Computed values

AlGaSc (P-6m2) | r2SCAN meta-GGA | ρλ product along the least favorable axis: 19.9 ×10⁻¹⁶ Ω m²
TaCoTe4 (Pmn21) | r2SCAN+rVV10 | occupation n_5p per Te atom: 4.2 | band center ε_5p − EF of occupied Te states: -3.49 eV
CoPrSb2 (P4/nmm) | r2SCAN meta-GGA | magnitude of the Co spin magnetic moment with spin-orbit coupling, excluding 4f moments: 1.42 μ_B
α-Na2S2 (P-62m), at 300 K | r2SCAN meta-GGA | size of cubic forces relative to harmonic forces in per cent for classical thermal motion: 29 | Γ_4ph as a percentage of Γ_total for heat-carrying phonons: 19 | percent of lattice heat conduction due to interband phonon tunneling: 18